When the (110) facet of manganese tin telluride MnSn4Te5 (I4, no. 79) (terminated by Sn over Te) is calculated with r2SCAN+rVV10, the mean surface energy is 0.39 J/m² and the mean tensile surface stress averaged over directions is -0.2 N/m.
We ran r²SCAN on the (101) facet of ytterbium gold silicide YbAu2Si2 (I4/mmm, no. 139) (terminated by Yb over Au and, on the other side, terminated by Au over Si) and found that its mean surface energy is 1.10 J/m² and its mean tensile surface stress averaged over directions is 0.9 N/m.
When the (0001) facet of potassium sodium aluminum antimonide K6Na3AlSb4 (P63/mmc, no. 194) (terminated by a half layer of K over Sb and, on the other side, terminated by a half layer of K over Na3AlSb3) is calculated with r2SCAN+rVV10, the mean surface energy is 0.46 J/m², the filled surface states above valence top is 0.28 eV, the empty surface states below conduction bottom is 0.50 eV and the mean tensile surface stress averaged over directions is 0.1 N/m.
When a (010)-oriented intermetallic Na2In surface (C2221, no. 20) (terminated by 2 Na over 2 In and, on the other side, terminated by 2 In over Na) is calculated with r²SCAN, the mean surface energy is 0.40 J/m² and the mean tensile surface stress averaged over directions is 0.0 N/m.
We ran r²SCAN on the (001) surface of Er2RuIn (P4/mmm) (ending in In over Er and, on the other side, ending in Er over Ru) and found that its mean surface energy is 1.08 J/m² and its mean tensile surface stress averaged over directions is 1.1 N/m.
We ran r2SCAN+rVV10 on the (001) surface of Ag3CuIn4Te8 (P-4) (ending in half a plane of AgIn over 2 Te, AgIn, 2 Te and CuIn) and found that its mean surface energy is 0.56 J/m² and its mean tensile surface stress averaged over directions is 0.9 N/m.
We ran r²SCAN on a (111)-oriented intermetallic NdNi4Cd surface (F-43m, no. 216) (terminated by a half layer of Cd over Ni and, on the other side, terminated by a half layer of Cd over 3 Ni) and found that its mean surface energy is 1.67 J/m² and its mean tensile surface stress averaged over directions is 1.5 N/m.
When the (101) surface of Nb3P (I-4) (ending in 2 Nb over NbP and, on the other side, ending in P over Nb) is calculated with r²SCAN, the mean surface energy is 2.38 J/m² and the mean tensile surface stress averaged over directions is 2.1 N/m.
We ran r2SCAN+U on a (11-20)-oriented Ni2InSbO6 surface (R3, no. 146) (terminated by O over O and O and, on the other side, terminated by O over O, O and Ni2InSb) and found that its mean surface energy is 1.76 J/m², its filled surface states above valence top is 1.14 eV, its empty surface states below conduction bottom is 0.26 eV and its mean tensile surface stress averaged over directions is 1.4 N/m.
We ran r²SCAN on a (100)-oriented intermetallic MgPd3Al2 surface (P4/mmm, no. 123) (terminated by MgAl2 over 3 Pd and, on the other side, terminated by 3 Pd over MgAl2) and found that its mean surface energy is 1.85 J/m² and its mean tensile surface stress averaged over directions is 1.5 N/m.
We ran r²SCAN on a (100)-oriented cubic perovskite SrFeO3 surface (Pm-3m, no. 221) (terminated by SrO over FeO2 and, on the other side, terminated by FeO2 over SrO) and found that its mean surface energy is 1.19 J/m² and its mean tensile surface stress averaged over directions is 2.4 N/m.
We ran r²SCAN on the (010) facet of zirconium nitride Zr3N (Cmme, no. 67) (terminated by 2 Zr over Zr2N and, on the other side, terminated by Zr2N over Zr2N) and found that its mean surface energy is 1.63 J/m² and its mean tensile surface stress averaged over directions is 2.3 N/m.
We ran r²SCAN on the (110) surface of C15 ScAl2 (Fd-3m) (ending in ScAl over Al and, on the other side, ending in Al over ScAl) and found that its mean surface energy is 1.56 J/m² and its mean tensile surface stress averaged over directions is 1.2 N/m.
We ran r2SCAN+U on the (100) facet of strontium cobalt ruthenium oxide Sr3CoRuO6 (C2/c, no. 15) (terminated by O over SrCo and, on the other side, terminated by O over Sr) and found that its mean surface energy is 1.08 J/m² and its mean tensile surface stress averaged over directions is 1.2 N/m.
We ran r²SCAN on a (111)-oriented intermetallic Au2ZrAl surface (Fm-3m, no. 225) (terminated by a half layer of Au over Zr and, on the other side, terminated by a half layer of Au over Al) and found that its mean surface energy is 1.31 J/m² and its mean tensile surface stress averaged over directions is 2.6 N/m.
When a (110)-oriented intermetallic ScCu4Sn surface (F-43m, no. 216) (terminated by 2 Cu over ScCu2Sn and, on the other side, terminated by ScCu2Sn over 2 Cu) is calculated with r²SCAN, the mean surface energy is 1.21 J/m² and the mean tensile surface stress averaged over directions is 1.9 N/m.
When the (011) surface of RuIr3O8 (Immm) (ending in 2 O over RuIr and, on the other side, ending in 2 O over 2 Ir) is calculated with r²SCAN, the mean surface energy is 2.20 J/m² and the mean tensile surface stress averaged over directions is 1.9 N/m.
We ran r²SCAN on the (103) facet of silver copper aluminum selenide AgCuAl2Se4 (I-42m, no. 121) (terminated by a half layer of Ag over Se) and found that its mean surface energy is 0.41 J/m² and its mean tensile surface stress averaged over directions is 0.7 N/m.
When the (0001) surface of Pb2Bi2Te5 (P-3m1) (ending in Te over Bi and, on the other side, ending in Pb over Te) is calculated with r2SCAN+rVV10, the mean surface energy is 0.24 J/m² and the mean tensile surface stress averaged over directions is 0.7 N/m.
We ran r²SCAN on a (001)-oriented intermetallic Sc2MgTi surface (P4/mmm, no. 123) (terminated by Sc over Ti and, on the other side, terminated by Mg over Sc) and found that its mean surface energy is 0.98 J/m² and its mean tensile surface stress averaged over directions is 0.8 N/m.
We ran r²SCAN on the (20-1) facet of strontium zinc ruthenium oxide Sr2ZnRuO6 (C2/m, no. 12) (terminated by SrO2 over O and, on the other side, terminated by Zn over SrO2) and found that its mean surface energy is 1.12 J/m² and its mean tensile surface stress averaged over directions is -0.7 N/m.
When a (311)-oriented spinel CuV2S4 surface (terminated by V over 3 S and, on the other side, terminated by 3 S over S) is calculated with r²SCAN, the mean surface energy is 0.70 J/m² and the mean tensile surface stress averaged over directions is 0.0 N/m.
When a (001)-oriented Zn2TeSe surface (P-4m2, no. 115) (terminated by a half layer of Zn over Se and, on the other side, terminated by a half layer of Zn over Te) is calculated with r2SCAN+rVV10, the mean surface energy is 0.63 J/m² and the mean tensile surface stress averaged over directions is -0.2 N/m.
When the (001) surface of LaCoSb2 (P4/nmm) (ending in 2 Sb over La and, on the other side, ending in La over Sb) is calculated with r²SCAN, the mean surface energy is 0.87 J/m² and the mean tensile surface stress averaged over directions is -0.2 N/m.